{"compound": "HfN3Ti2", "space_group": "P-3m1, #164", "method": "DFT (PBE)", "unit cell volume [Å³]": 62.10, "number of formula units Z": 1}
{"compound": "Li2BaSiSSe3", "space_group": "Cm", "method": "DFT-LDA", "unit cell volume [Å³]": 366.2, "number of atoms in the cell": 16, "volume per atom [Å³]": 22.89}
{"compound": "AgBr4Sc", "space_group": "Cmmm, #65", "method": "HSEsol", "unit cell volume [Å³]": 344.8, "number of atoms in the cell": 12}
{"compound": "Ti3W", "space_group": "P2/m, #10", "method": "DFT-LDA", "unit cell volume [Å³]": 62.74, "number of formula units Z": 1, "volume per atom [Å³]": 15.69}
{"compound": "La2MgSn8", "space_group": "P4/mmm, #123", "method": "DFT (r2SCAN)", "unit cell volume (11 atoms) [Å³]": 305.4}
{"compound": "CNZr2", "space_group": "Pmmn, #59", "method": "DFT (PBEsol)", "unit cell volume (Z = 2) [Å³]": 98.39}
{"compound": "InLaS2", "space_group": "R-3m, #166", "method": "TM", "unit cell volume (hexagonal axes) [Å³]": 338.4, "number of formula units Z": 3}
{"compound": "N5Ti6", "space_group": "C2/m, #12", "method": "DFT (PBEsol)", "unit cell volume (22 atoms) [Å³]": 222.6}